Calculated properties

Task: estimate the r2SCAN with HSE06 band edges result for Mo3Si on Si(111) (remark: this method failed its lab check).
Answer: Φ_Bn 0.62 eV and Φ_Bp 0.49 eV

Q: What does r2SCAN+rVV10 give for CoY4At5 in C2/m?
A: The V_zz at the Co nucleus is -3.97 ×10²¹ V/m², the η_Q(Co) is 0.55, the magnitude of C_Q(Co) is 40.3 MHz and the highest Co NQR frequency is 8.37 MHz.